compound & symmetry & functional & result \\
\hline
ScRhIn & Cmcm & r²SCAN & In 5p orbital occupancy per atom 2.3; centroid of the occupied In 5p PDOS (EF = 0) -2.76 eV \\
NaSi17 type-II silicon clathrate & - & HSE06 & calculated band gap 0.00 eV \\